r²SCAN+rVV10 run on Rb6Sn3Cl14 in P3 finished: electrons per atom (filled shells, Rb 4p) = 6.0, band centre from the valence band top (filled shells, Rb 4p) = -9.70 eV, electrons per atom (filled shells, Sn 5s) = 1.6, band centre from the valence band top (filled shells, Sn 5s) = -5.31 eV, electrons per atom (filled shells, Sn 5p) = 1.5, electrons per atom (filled shells, Cl 3p) = 5.6
r2SCAN run on cubic PbTiO3 finished: elastic constant (C11) = 320 GPa, elastic constant (C12) = 129 GPa, elastic constant (C44) = 109 GPa; vs measured: C11 = 234 GPa (cubic paraelectric, 783 K), C44 = 62 GPa (cubic paraelectric, 783 K)
r²SCAN+rVV10 with HSE06 band edges run on Cd4Te3S in Pmm2, no. 25, point defect V_{Te}, 1c site (0.5, 0, 0.27), most favorable growth conditions for this defect (remark: further charges may be stable) finished: formation energy with Fermi level in mid gap = 1.48 eV
PET-MAD-S 1.6 (machine-learned potential) run on MgHfZrPd in P4mm, no. 99 finished: bulk modulus = 81 GPa
r²SCAN+rVV10 run on AgRhTe4 in P2_1/c, no. 14 finished: density = 7.95 g/cm³, energy above competing phases = 2 meV/atom, cohesive energy = 3.44 eV/atom, states at Fermi level = 0.29 per eV per atom
PBEsol run on Ti2NiAg in P4/mmm, no. 123, same cell size and shape as Sc2NiAg finished: density of states within about 0.2 eV of the Fermi level = 1.623 states/eV per atom, mean Fermi velocity = 1.908 10⁵ m/s, spin polarisation near the Fermi level = 30.42 %, largest spin moment on one atom = 0.499 μB, Drude plasma energy (mean over directions) = 3.916 eV, Drude plasma energy (in the basal plane) = 4.127 eV
HSE06 run on InI3, freestanding sheet finished: electron affinity = 4.2 eV
r²SCAN+rVV10 run on Sc6Sb5Te (131) surface in C2/m, no. 12 finished: work function = 4.0 eV
r²SCAN+rVV10 run on Mg(HF)2(AsF6)2 in P-1, no. 2 finished: electrons per atom (filled shells, As 4s) = 0.6, band centre from the valence band top (filled shells, As 4s) = -8.47 eV, electrons per atom (filled shells, As 4p) = 0.9, band centre from the valence band top (filled shells, As 4p) = -4.59 eV, electrons per atom (filled shells, H 1s) = 0.3, band centre from the valence band top (filled shells, H 1s) = -5.85 eV
r²SCAN+rVV10 run on a-As50Sb14Se36 (remark: a learned potential made the glass) finished: density = 4.83 g/cm³
B3LYP+SOC run on Li2HgSiS2Se2 in C2, no. 5 finished: lowest optical phonon at the zone centre (negative if imaginary) = 50.33 cm⁻¹
r²SCAN+rVV10 run on a-Hf0.5Zr0.34Al0.16O1.326N0.396 (remark: a learned potential made the glass) finished: electronic dielectric constant = 4.98, static dielectric constant = 21.6
PBEsol run on Ti3Ru in Pm-3n, no. 223 finished: volume = 15 Å³/atom
r²SCAN with HSE06 band edges run on Bi5O7(NO3) in P2_1/c, no. 14, point defect O_{i} (remark: further charges may be stable) finished: transition level above valence band (0/-2) = 1.67 eV, transition level below conduction band (0/-2) = 2.25 eV
r2SCAN run on Cu2In3Ga in P-4m2, no. 115 (remark: metallic, and in good metals electrons carry most of the heat) finished: electronic thermal conductivity by Wiedemann Franz at 300 K = 110 W/(m K), bulk over shear modulus = 2.26, longitudinal sound speed = 3.91 km/s, transverse sound speed = 2.07 km/s, mean sound speed = 2.31 km/s, Debye temperature = 255 K, minimum lattice thermal conductivity = 0.62 W/(m K)
r2SCAN run on Ba2AgZn4Ga3 in P-4m2, no. 115, neutral point defect V_{Ga}, 2g position, fractional coordinates 0, 0.5, 0.63, Ga-rich chemical potential finished: formation energy = 1.3 eV